First-principles data

TbNiCd (#63)
functional: DFT (r2SCAN)
formation energy: -0.4 eV per atom

Zr2Au (#139)
functional: r2SCAN+rVV10
formation energy: -0.4 eV per atom

Ba3ZnON2 (#123)
functional: r2SCAN+rVV10
formation energy: -1.3 eV per atom

ZnMn2O3 (#119)
functional: DFT (r2SCAN)
formation energy: -1.8 eV per atom

alpha-Ta2C (P-3m1)
functional: DFT (r2SCAN)
formation energy: -0.7 eV per atom
observed: formation enthalpy = -197.5 kJ/mol (298 K)

Mn15AlO24 (#148)
functional: r2SCAN+U
formation energy: -2.1 eV per atom

rock-salt SrSe (Fm-3m)
functional: DFT (r2SCAN)
formation energy: -2.4 eV per atom
observed: formation enthalpy = -395.8 kJ/mol (powder, 298.15 K, aqueous solution calorimetry)

Sr2As (#166)
functional: r2SCAN+rVV10
formation energy: -1.0 eV per atom

KAuTe (#51)
functional: rev-vdW-DF2
formation energy: -0.6 eV per atom

Rb2Au3 (P4332)
functional: DFT (r2SCAN)
formation energy: -0.2 eV per atom

tetragonal BiOBr
functional: r2SCANh
formation energy: -1.2 eV per atom
observed: formation enthalpy = -297 kJ/mol

NaLi2As (Fm-3m)
functional: DFT (PBEsol)
formation energy: -0.6 eV per atom

SrMgTiO4 (#11)
functional: DFT (r2SCAN)
formation energy: -3.2 eV per atom

SrYPt (Pnma)
functional: DFT (r2SCAN)
formation energy: -0.8 eV per atom

Al4AsSb3 (P3m1)
functional: DFT (PBEsol)
remark: doubtful: it includes the strain energy of another functional's geometry
formation energy: -0.2 eV per atom

Cs2Fe(SO4)2 (C2/m)
functional: DFT (r2SCAN)
formation energy: -1.7 eV per atom